Compound  Symmetry  Method  Remark  Total spin moment per formula unit [μB]
titanium oxide sulfate  C2/c  r2SCAN+rVV10  -  0.00
HgV2O6  C2  DFT (r2SCAN)  -  0.00
arsenious sulfide  R3c  vdW-DF-cx  -  0.00
RaNb2F11  Ibam  DFT (r2SCAN)  -  1.00
chromium diboride  R-3m  DFT (r2SCAN)  the magnetic order is undecided  0.00
BiCuO2  P21/m  optB86b-vdW  -  0.00
Pb2CrReO6  Fm-3m  vdW-DF2  doubtful; another spin order may be lower  1.0
MoFeB  Pnma  DFT (r2SCAN)  -  0.00
CrV2Te4  C2/m  DFT (r2SCAN)  -  2.13
cobaltous chromate  Cmcm  DFT (PBEsol)  other calculations of this phase find no net moment  0.65
CeHg2  P6/mmm  DFT (PBE)  -  1.4
Eu2H3Cl  P-3m1  WC  -  14.00
strontium ferrate(IV)  P63/mmc  r2SCAN+U  -  0.00
fluorite-type PtGa2  Fm-3m  DFT (PBEsol)  -  0.00
ThSnI6  P-31c  r2SCAN+rVV10  -  0.00
Cs2InCrI3Cl3  Fmm2  PBEsol+U  another spin order may be lower  3.0
MnFePtCo5  Pmmm  DFT (PBE)  another spin order may be lower  14.12
Cu4CrTe3Se  Cm  hybrid DFT (HSE06)  another spin order may be lower  2.25
C15 NpNi2  -  DFT (r2SCAN)  -  0.00
Nb5N6  P63/mcm  revTPSS  -  0.00
BaInHO2  P4/mmm  DFT (r2SCAN)  -  0.00
Sc3SiVO9  P63  DFT (r2SCAN)  -  0.00
NaZr4S8  F-43m  DFT (PBE)  -  0.00
CaMnRuGe2  I-4m2  DFT (r2SCAN)  -  3.04
RhAs2O6  C2/m  DFT (r2SCAN)  -  0.00
trizinc dinitride  Pnma  DFT (r2SCAN)  -  0.00
La5Sn2As  I4/mcm  DFT (r2SCAN)  -  3.0
BiTiF7  P21  DFT (r2SCAN)  -  0.00
Cs3Hf2Cl9  P63/mmc  r2SCAN+rVV10  -  0.00
Ti5Cu6Al  Immm  DFT (PBEsol)  another spin order may be lower  3.66
Y2N  R-3m  DFT (r2SCAN)  -  0.00
NiTi8Sn7F48  Fm-3m  PBE0  the magnetic order is undecided  2.00